antiperovskite Sr3SbN, temperature: 300, bands: hse06, carriers: holes, doping: 19
functional: r²SCAN's bands fitted to HSE06's (with spin-orbit coupling)
HSE06 band gap of the underlying bands, including spin–orbit coupling: 0.86 eV

NO3Br [Cmc21]
functional: r²SCAN+D4
crystal density: 2.91 g cm⁻³
energy relative to competing phases: 47 meV/atom

Au2MgLi [Fm-3m]
functional: DFT-r2SCAN
solar absorptivity of a planar surface: 16 %
LSPR quality factor −ε′/ε″ (λ = 633 nm): 1.67
reflectance at 633 nm: 84 %
daylight transmittance at a film thickness of 10 nm: 24 %
polarization contrast in reflectance at 633 nm: 0 points
principal plasma energy ratio ħω_p,mid/ħω_p,max: 1

Na2GaH5 [C2/m]
functional: DFT-PBE
net spin moment: 0.00 μB/atom

Ag3K3Sb2 [R-3m]
functional: r²SCAN+rVV10
mean atomic volume: 30.1 Å3/atom

Pt2Al3 [P-3m1], -1.5% biaxial strain in the (0001) plane
functional: PW91
density of states N(E) averaged over approximately EF ± 0.2 eV: 0.176 states/eV per atom
strain energy per atom: 6.187 meV/atom
average in-plane stress (tensile positive): -3.930 GPa

ThGaN [P4/nmm]
functional: r²SCAN+rVV10
smallest principal value of ħω_p: 1.04 eV
solar absorptivity of a planar surface: 41 %
LSPR quality factor −ε′/ε″ (λ = 1064 nm): 1.73
reflectance at 1064 nm: 67 %
daylight transmittance at a film thickness of 10 nm: 62 %
polarization contrast in reflectance at 1064 nm: 58 points

Cd3SeI4 [P1]
functional: DFT-HSE06
calculated band gap: 2.99 eV

TaNb2C3 [P-3m1]
functional: DFT-PBEsol
density of states N(E) averaged over approximately EF ± 0.2 eV: 0.333 states/eV per atom
G_Hill: 223.4 GPa
Young's modulus E in the Hill approximation: 546.3 GPa
c11: 613.5 GPa
c12: 166.1 GPa
c13: 206.6 GPa

CuPbOBr [P21/m]
functional: rev-vdW-DF2
calculated band gap: 1.00 eV

BiMn2Na2As [P4mm]
functional: r²SCAN+rVV10
calculated Eg (direct): 0.70 eV

Cs3Mn2F9 [C2]
functional: r²SCAN+U+rVV10
mean atomic volume: 18.2 Å3/atom